Simulation summary

TiAuSn (space group F4̄3m) | DFT (r2SCAN) | total spin moment: 0.98 μB/formula unit
TiRh (space group P4/mmm) | DFT (r2SCAN) (remark: the magnetic order is undecided) | total spin moment: 0.00 μB/formula unit
MgTlAs (space group P2₁/m) | DFT (r2SCAN) | total spin moment: 0.00 μB/formula unit
Zr₄RuP (space group P4/mcc) | DFT (r2SCAN) | total spin moment: 0.00 μB/formula unit